crystal	symmetry	method	result
Na3SbTe4	Pm-3m, cubic	DFT-PBEsol	cell volume 236.5 Å³; number of atoms in the cell 8; volume per atom 29.57 Å³
La2ZrTiSi2	P-4m2, tetragonal	MACE-MPA-0 (machine-learned potential)	cell volume 138.9 Å³; number of formula units Z 1
MgSn3	I4/mmm, tetragonal	DFT-r2SCAN	cell volume (8 atoms) 204.0 Å³
Mn4Al3	I4/mmm, tetragonal	DFT-r2SCAN	cell volume 164.5 Å³; number of formula units Z 2; volume per atom 11.75 Å³
ZnCdSn2O6	R3, rhombohedral	MACE-MPA-0 (machine-learned potential)	cell volume (hexagonal axes, 30 atoms) 379.7 Å³
Hf2CSb	R-3m	DFT (LDA)	cell volume (hexagonal axes) 202.0 Å³; number of formula units Z 3
VMoN2	P-6m2, hexagonal	DFT-PBE	cell volume (8 atoms) 75.23 Å³
Cs2NiP2	Cmcm, orthorhombic	DFT-PBE	cell volume (20 atoms) 619.8 Å³
CaW2Al4	I4/mmm, tetragonal	DFT-r2SCAN	cell volume 241.8 Å³; number of atoms in the cell 14; volume per atom 17.27 Å³
TlAu8In7Se16	P-4, tetragonal	HSEsol	cell volume (Z = 1) 901.4 Å³
KNi2Se2	I4/mmm	PET-OMat-S (machine-learned potential)	cell volume 204.1 Å³; number of atoms in the cell 10
Ge4S5Se3	P3m1, trigonal	PBE+D3(BJ)	cell volume 244.8 Å³; number of atoms in the cell 12
CaThF6	P2_1/m, monoclinic	DFT-r2SCAN	cell volume 211.2 Å³; number of formula units Z 2
Ag5Al3	P3m1	DFT-PBEsol	cell volume (Z = 1) 131.0 Å³
Rb2Cd2InCl7	I4/mmm	r²SCAN+rVV10	cell volume (Z = 2) 698.2 Å³
LaNiCu2	R3m, rhombohedral	DFT-PBEsol	cell volume (hexagonal axes) 208.9 Å³; number of atoms in the cell 12